DFT results

[r2SCAN] Ca2RhO4 (Cmmm): energy above hull = 25 meV/atom, cohesive energy = 5.26 eV/atom, states at Fermi level = 0.16 per eV per atom, unenhanced Sommerfeld coefficient = 2.66 mJ/(mol K²), density = 4.15 g/cm³
[r2SCAN] LaY4 (I4/m): energy above hull = 75 meV/atom, cohesive energy = 4.01 eV/atom, states at Fermi level = 1.27 per eV per atom, unenhanced Sommerfeld coefficient = 14.90 mJ/(mol K²), density = 4.78 g/cm³